We ran PET-OMat-S (machine-learned potential) on tetragonal lithium yttrium sulfide LiYS₂ in I4₁/amd and found that its unit cell volume (16 atoms) is 329.5 Å³.